Formula & Symmetry & Case & Method & Remark & Result \\
\hline
Zr2Mo3Ir & R-3m & - & PBEsol & - & lowest zone-center optical phonon frequency (negative if imaginary) 107.7 cm^-1 \\
In3Ga4PAs6 & R3m & - & PET-OMat-S (machine-learned potential) & - & lowest zone-center optical phonon frequency (negative if imaginary) 28.18 cm^-1 \\
Cu3Au-type MnNi₃ & - & +1% [001] uniaxial strain & HISS & doubtful: the run may have ended in a false, metastable or unconverged electronic or spin state & lowest zone-center optical phonon frequency (negative if imaginary) 211.7 cm^-1 \\
BeMn3Te4 & P3m1 & on the lattice of BeCd3Te4 & r2SCAN & - & lowest zone-center optical phonon frequency (negative if imaginary) 31.39 cm^-1 \\
Sn₇Si & R3m & under biaxial strain of +0.75% in the (112̄0) plane & PBEsol & - & lowest zone-center optical phonon frequency (negative if imaginary) 29.04 cm^-1 \\
Ru9Pt & P-6m2 & - & MACE-MPA-0 (machine-learned potential) & - & lowest zone-center optical phonon frequency (negative if imaginary) 51.25 cm^-1 \\
Ga₄AlInN₆ & Cmmm & -1.6% [001] uniaxial strain & GFN1-xTB (tight binding) & - & lowest zone-center optical phonon frequency (negative if imaginary) -33.63 cm^-1 \\
Ba₂SH₂ & P3̄m1 & 1.5 GPa & r2SCAN+D3(BJ) & - & lowest zone-center optical phonon frequency (negative if imaginary) 76.03 cm^-1; average high-frequency dielectric constant 3.980; n_avg (long-wavelength limit, mean over directions) 1.995; n_e − n_o 0.008 \\
PbTiF6 & Fm-3m & on the lattice of CaTiF6 & HSE06 & - & lowest zone-center optical phonon frequency (negative if imaginary) -127.8 cm^-1 \\
ZrTaAlC & P6₃mc & - & PET-MAD-S 1.6 (machine-learned potential) & - & lowest zone-center optical phonon frequency (negative if imaginary) 65.56 cm^-1 \\
O1-NiO₂ & P3̄m1 & under +3% shear between [112̄0] and [0001] & LDA+U & doubtful: it relaxed to a cell whose proportions differ from the given one's by over 8% & lowest zone-center optical phonon frequency (negative if imaginary) 550.6 cm^-1 \\
FeIr₇ & Fm3̄m & 15 GPa & r2SCAN & not the ground state & lowest zone-center optical phonon frequency (negative if imaginary) 95.86 cm^-1 \\